Computed values

- WMo2S2Se4 (Cm), -3.6% isotropic strain within the (001) plane: HSE06+D3 longest Se–neighbour distance in the first coordination sphere 2.529 Å, out-of-plane strain normal to (001) 2.361 %